Calculated properties

We ran r2SCAN on TaPt in Pmma and found that its elastic constant C44 is 53.4 GPa, its elastic constant C55 is 119 GPa and its elastic constant C66 is 109 GPa.
When tetragonal Ca2PdGa3Al4 in P-4m2, #115 is calculated with r2SCAN, the elastic constant C11 is 113 GPa, the elastic constant C12 is 44.2 GPa, the elastic constant C13 is 49.4 GPa, the elastic constant C33 is 139 GPa, the elastic constant C44 is 36.6 GPa and the elastic constant C66 is 34.1 GPa.